| formula | symmetry | method | result |
|---|---|---|---|
| HfTaN2 | Pbcm | r2SCAN | energy above hull 102 meV/atom; cohesive energy 7.51 eV/atom; states at Fermi level 0.28 per eV per atom; unenhanced Sommerfeld coefficient 2.64 mJ/(mol K²); density 14.53 g/cm³; formation energy with spin-orbit coupling -1.530 eV/atom |
| Co5PtAl6 | Cmmm | r2SCAN | energy above hull 6 meV/atom; cohesive energy 4.87 eV/atom; states at Fermi level 0.21 per eV per atom; unenhanced Sommerfeld coefficient 6.0 mJ/(mol K²); density 7.53 g/cm³; formation energy with spin-orbit coupling -0.624 eV/atom |
| Ni1 Pd1 Ti4 | P4/mmm, tetragonal | r2SCAN | energy above hull 2 meV/atom; cohesive energy 4.95 eV/atom; states at Fermi level 0.62 per eV per atom; unenhanced Sommerfeld coefficient 8.82 mJ/(mol K²); density 6.50 g/cm³ |
| Si1 Ta1 | Immm, orthorhombic | r2SCAN | energy above hull 91 meV/atom; cohesive energy 6.80 eV/atom; states at Fermi level 0.14 per eV per atom; unenhanced Sommerfeld coefficient 0.66 mJ/(mol K²); density 10.6 g/cm³; formation energy with spin-orbit coupling -0.496 eV/atom |
| Np2O2Br5 | C2/m | r2SCAN+U | energy above hull 60 meV/atom; states at Fermi level 0.19 per eV per atom; unenhanced Sommerfeld coefficient 3.96 mJ/(mol K²); density 5.59 g/cm³; states at Fermi level with spin-orbit coupling 0.17 per eV per atom |
| Y3AlSe2 | Immm | r2SCAN+rVV10 | energy above hull 45 meV/atom; cohesive energy 5.20 eV/atom; states at Fermi level 0.20 per eV per atom; unenhanced Sommerfeld coefficient 2.82 mJ/(mol K²); density 5.03 g/cm³ |
| Fe1 Mn1 Te4 | C2/m, monoclinic | r2SCAN+rVV10 | energy above hull 50 meV/atom; cohesive energy 3.27 eV/atom; states at Fermi level 0.47 per eV per atom; unenhanced Sommerfeld coefficient 6.60 mJ/(mol K²); density 6.74 g/cm³; formation energy with spin-orbit coupling -0.210 eV/atom |
| Ag1 In1 Pt1 Rh1 | F-43m, cubic | r2SCAN | energy above hull 72 meV/atom; cohesive energy 4.35 eV/atom; states at Fermi level 0.20 per eV per atom; unenhanced Sommerfeld coefficient 1.88 mJ/(mol K²); density 13.25 g/cm³; formation energy with spin-orbit coupling -0.240 eV/atom |
| Co2 In1 Ti1 | P4/mmm, tetragonal | r2SCAN | energy above hull 40 meV/atom; cohesive energy 4.36 eV/atom; states at Fermi level 0.49 per eV per atom; unenhanced Sommerfeld coefficient 4.68 mJ/(mol K²); density 8.18 g/cm³ |
| In2 Mg6 Pt1 | P-62m, hexagonal | r2SCAN | energy above hull 0.0 meV/atom; cohesive energy 2.66 eV/atom; states at Fermi level 0.35 per eV per atom; unenhanced Sommerfeld coefficient 7.38 mJ/(mol K²); density 4.98 g/cm³; formation energy with spin-orbit coupling -0.349 eV/atom |
| Al1 Hf2 Mn3 | P63/mmc, hexagonal | r2SCAN | energy above hull 2 meV/atom; cohesive energy 4.62 eV/atom; states at Fermi level 0.65 per eV per atom; unenhanced Sommerfeld coefficient 9.18 mJ/(mol K²); density 9.34 g/cm³; formation energy with spin-orbit coupling -0.293 eV/atom |
| Hf2 N4 Ni1 Sr1 | Cmcm, orthorhombic | r2SCAN | energy above hull 31 meV/atom; cohesive energy 6.14 eV/atom; states at Fermi level 0.12 per eV per atom; unenhanced Sommerfeld coefficient 2.32 mJ/(mol K²); density 9.14 g/cm³; formation energy with spin-orbit coupling -1.342 eV/atom |